Calculated properties

crystal  space group  method  average partial charge on copper by Bader partitioning [e]  average partial charge on cadmium by Bader partitioning [e]  average partial charge on germanium by Bader partitioning [e]  average partial charge on selenium by Bader partitioning [e]  average partial charge on sulfur by Bader partitioning [e]
CdCu2GeSe2S2  Fmm2, No. 42  r²SCAN  0.48  0.87  1.16  -0.66  -0.84